Simulation summary

amorphous Ta52Zn19Ti17Ge12 oxide | r2SCAN+rVV10 (remark: a learned potential made the glass) | harmonic c$_{V}$ at 500 K: 0.430 J/(g K) | harmonic c$_{V}$ at 600 K: 0.446 J/(g K)